Crystal; Symmetry; Case; Theory; Remark; Formation enthalpy [eV atom⁻¹]; experiment
Zn2Cr2O7; C2/c; -; r2SCAN+U; -; -1.71; -
NaVSi2O6; C2/c; -; r2SCAN; -; -2.84; -
PdTe2; P-3m1; -; r2SCAN+rVV10; -; -0.35; formation enthalpy = -75.75 kJ/mol (298.15 K, solution calorimetry)
Mg4In15Sn; P4/mmm; -; r2SCAN; -; -0.04; -
BaSrLaCa3; I4/mmm; -; PBEsol; -; 0.09; -
Pd5InSi; P4/mmm; -; r2SCAN; -; -0.61; -
CuZnAuS2; R3m; -; r2SCAN; -; -0.40; -
In2Mo3O12; Pbcn; -; HSE06; -; -1.89; -
Sr2CaO3; P-3m1; -; r2SCAN; -; -3.04; -
TiVSn2S8; P-3m1; -; HSE06+D3(BJ); doubtful: it includes the strain energy of another functional's geometry; -0.93; -
Ga4SiC4; P63mc; -; r2SCAN; -; 0.34; -
Cr3Mo3Si2; R32; superlattice period 1 + 1; PBEsol; -; -0.34; -
α-SrSiO3; C2/c; -; BEEF-vdW, with its ensemble's spread; -; -3.07; formation enthalpy = -1633.9 kJ/mol (298 K)
CuCd2AlSe4; Cm; -; r2SCAN; -; -0.70; -
Na2NiS2; Cmc21; -; r2SCAN; -; -0.97; -
ScCo2SiB; I4mm; -; r2SCAN; -; -0.62; -